DFT results

crystal  symmetry  system  method  remark  result
amorphous Hf-Si-O (cation ratio Hf:Si = 66:34)  -  -  r2SCAN+rVV10  a learned potential made the glass; this method failed its lab check; its conductivities tend to be low  Allen-Feldman thermal conductivity at 600 K 0.782 W/(m K)
InTi$_6$Ge  P$\bar{6}$m2  -  DFT-PBEsol  -  V/N 16.5 Å3/atom
Mo$_2$C  R$\bar{3}$m  -  DFT (r2SCAN)  -  wavelength of the reflectance dip 550 nm; R at the reflectance dip 45 %
C$_{10}$H$_{14}$INO$_3$  P$\bar{1}$  -  r2SCAN+rVV10  -  V/N 9.5 Å3/atom
XeC$_2$O$_4$F$_2$  C2/m  at 0.5 GPa  PET-OMat-S+D3(BJ) (machine-learned potential)  -  wavenumber of the lowest-lying optical phonon at the Brillouin zone centre (negative if imaginary) 66.50 cm-1
ZnAuAg$_2$Ba  Imm2  -  DFT (r2SCAN)  -  product of resistivity and electron mean free path along the least favourable axis 17.4 ×10⁻¹⁶ Ω m²
Y$_3$CSe$_2$  Immm  -  DFT (r2SCAN)  -  V/N 21.5 Å3/atom
Rb2NbF6  P-3m1  -  DFT (r2SCAN)  -  average electron effective mass 36.00 m_e
Ba$_3$PbS$_4$O$_{16}$  Pm  -  DFT (r2SCAN)  -  EFG tensor eigenvalue V$_{zz}$ for Pb -8.57 ×10²¹ V/m²; asymmetry parameter η of the Pb EFG tensor 0.13
ZnAu$_3$Pd$_{12}$  P4/mmm  -  DFT (r2SCAN)  -  μ_0M_s 0.056 T; spin polarization P at the Fermi energy -16 %
GaMgTm  P$\bar{6}$2m  holes  r2SCAN + SOC  The undoped crystal's own electrons and holes change the coefficient by 10 μV/K or more up to 10²⁰ per cm³ at 300 K, up to 10²¹ at 600 K and up to 10²¹ at 900 K, and the second set's often at heavier doping and lower temperature too. Those values, of which some even have their sign reversed, hang on the overlap, and on giving electrons and holes the same relaxation time. r2SCAN can close a real gap. In the DFT code and without spin-orbit coupling, HSE06 gives these bands no gap  peak thermoelectric power factor per relaxation time at 300 K 2.3 ×10¹⁰ W/(m K² s); peak thermoelectric power factor per relaxation time at 600 K 5.0 ×10¹⁰ W/(m K² s); peak thermoelectric power factor per relaxation time at 900 K 4.8 ×10¹⁰ W/(m K² s)
FeTl$_2$LiF$_6$  Fm$\bar{3}$m  -  DD-r2SCANH  -  calculated maximum bandgap in the neighbourhood of the Fermi energy 5.029 eV; calculated highest occupied to lowest unoccupied eigenvalue gap 5.029 eV; maximum atom-resolved spin moment 4.347 μB